DFT results

vacancy-ordered double perovskite rubidium hexabromostannate; r2SCAN; volume of the unit cell (Z = 4) 1246 Å³; volume per atom 34.62 Å³